Computed values

At the PET-MAD level, the (001) surface plane of La2Sc2Sn2C (space group I4/mmm) shows an E_ads(N2, molecular) (MLIP energies and geometries) of -0.09 eV.
According to PET-MAD, the (101) surface plane of orthorhombic ScRuSi has an E_ads(N2, molecular) (MLIP energies and geometries) of -1.31 eV.